C10H16CaCuO10 (space group P-1) by r2SCAN+rVV10 -> E_form -0.82 eV per atom
NiIrPt2 (space group R3m) by r2SCAN meta-GGA -> E_form -0.01 eV per atom